Calculated properties

When MoPd<sub>3</sub> (R-3m) is calculated with r²SCAN, the unit cell volume (hexagonal axes, Z = 3) is 179.8 Å³.